MACE-MPA-0 (machine-learned potential) predicts that Ba3Sr3B2P2O6 [P-6m2] has a shear modulus (VRH average) of 33.25 GPa, an E_VRH of 82.36 GPa, a max. Γ phonon freq. (computed cell) of 1184 cm-1, an E_mix (ref. Sr3BPO3 and Ba3BPO3, both P63/mmc) of 14.82 meV atom⁻¹, a polycrystalline Poisson's ratio ν (Hill average) of 0.238 and a longitudinal wave velocity of the polycrystalline aggregate of 4.757 km/s. PET-OMat-S (machine-learned potential) gives Cs2K3CuBi2 [R3m] a shear modulus (VRH average) of 5.25 GPa, an E_VRH of 13.74 GPa, a max. Γ phonon freq. (computed cell) of 184.3 cm-1, an E_mix (ref. Cs5CuBi2 and K5CuBi2, both R-3m) of -7.442 meV atom⁻¹, a polycrystalline Poisson's ratio ν (Hill average) of 0.310 and a longitudinal wave velocity of the polycrystalline aggregate of 2.119 km/s. PET-OMAD-S (machine-learned potential) predicts that Sr2PdAgN [P4/mmm] has a shear modulus (VRH average) of 32.60 GPa, an E_VRH of 83.47 GPa, an elastic tensor component C11 of 107.5 GPa, an elastic tensor component C12 of 19.64 GPa, an elastic tensor component C13 of 36.44 GPa and an elastic tensor component C33 of 201.6 GPa. EAM (force field) predicts that fcc titanium has a shear modulus (VRH average) of 34.02 GPa, an E_VRH of 91.52 GPa, an elastic tensor component C11 of 119.9 GPa, an elastic tensor component C12 of 87.81 GPa, an elastic tensor component C44 of 55.98 GPa and a polycrystalline Poisson's ratio ν (Hill average) of 0.345. When Ti (P63/mmc) is measured, the shear modulus is 43.8 GPa (293 K) and the Poisson's ratio is 0.31 (polycrystal, 298 K, typical value, isotropic). When Ti (hcp) is measured, the Young's modulus is 116 GPa (average). rigid-ion Morse (force field) predicts that MgZn5O6 [P31m] has a shear modulus (VRH average) of 37.54 GPa, an E_VRH of 103.7 GPa, an elastic tensor component C11 of 205.3 GPa, an elastic tensor component C12 of 135.3 GPa, an elastic tensor component C13 of 117.5 GPa and an elastic tensor component C33 of 167.7 GPa. PET-MAD-S 1.6 (machine-learned potential) predicts that Ga4SnSb2Te [Cm] has a shear modulus (VRH average) of 22.66 GPa, an E_VRH of 57.40 GPa, a max. Γ phonon freq. (computed cell) of 236.7 cm-1, a ΔE vs. I-42m order of 36.35 meV atom⁻¹, a polycrystalline Poisson's ratio ν (Hill average) of 0.267 and a longitudinal wave velocity of the polycrystalline aggregate of 3.647 km/s. PET-MAD-S 1.6 (machine-learned potential) gives Y2RhSi2 [P4/mbm] a shear modulus (VRH average) of 71.72 GPa, an E_VRH of 177.7 GPa, an elastic tensor component C11 of 193.5 GPa, an elastic tensor component C12 of 80.81 GPa, an elastic tensor component C13 of 68.30 GPa and an elastic tensor component C33 of 199.0 GPa. MACE-MPA-0 (machine-learned potential) gives Sr3CaS2O2 [P4/mmm] a shear modulus (VRH average) of 40.93 GPa, an E_VRH of 99.76 GPa, a max. Γ phonon freq. (computed cell) of 304.3 cm-1, a polycrystalline Poisson's ratio ν (Hill average) of 0.219, a longitudinal wave velocity of the polycrystalline aggregate of 5.533 km/s and a polycrystalline transverse sound velocity of 3.321 km/s. SevenNet-l3i5 (machine-learned potential) gives Ti4Co2AuIn4 [P2/m] a shear modulus (VRH average) of 28.02 GPa, an E_VRH of 76.73 GPa, a polycrystalline Poisson's ratio ν (Hill average) of 0.369, a longitudinal wave velocity of the polycrystalline aggregate of 4.078 km/s, a polycrystalline transverse sound velocity of 1.856 km/s and a Debye temperature (elastic) of 238.0 K. MACE-MPA-0 (machine-learned potential) gives LaMg2Zn2 [C2/m] (remark: doubtful: it relaxed to a cell whose proportions differ from the given one's by over 8%) a shear modulus (VRH average) of 19.84 GPa, an E_VRH of 51.80 GPa, a polycrystalline Poisson's ratio ν (Hill average) of 0.305, a longitudinal wave velocity of the polycrystalline aggregate of 4.002 km/s, a polycrystalline transverse sound velocity of 2.118 km/s and a Debye temperature (elastic) of 244.7 K. PET-OMat-S (machine-learned potential) gives TaNiTi2 [P4/mmm] a shear modulus (VRH average) of 51.02 GPa, an E_VRH of 137.5 GPa, an elastic tensor component C11 of 223.8 GPa, an elastic tensor component C12 of 98.79 GPa, an elastic tensor component C13 of 132.6 GPa and an elastic tensor component C33 of 177.8 GPa. PET-OMat-S+D3(BJ) (machine-learned potential) gives Ca2Mg4SSe5 [P-1] a shear modulus (VRH average) of 41.46 GPa, an E_VRH of 101.7 GPa, a max. Γ phonon freq. (computed cell) of 314.5 cm-1, an E_mix (ref. Mg6SSe5 and Ca6SSe5, both C2/m) of 27.18 meV atom⁻¹, a polycrystalline Poisson's ratio ν (Hill average) of 0.227 and a longitudinal wave velocity of the polycrystalline aggregate of 5.468 km/s.